DFT results

r2SCAN+rVV10 gives Pt2Ge (10-10) (P-62m)/MgGeO3 (110) (C2/c) a minimum distance across the interface d_min of 1.92 Å and a potential step due to the interface dipole of 0.58 eV.